formula & symmetry & method & calculated minimum vertical gap between the valence and conduction bands [eV] \\
\hline
ordered Zr$_{0.5}$Ti$_{0.5}$S$_{3}$ & Pm, no. 6 & HSE06 & 1.50 \\
tetragonal LaOF & - & HSE06 & 6.45 \\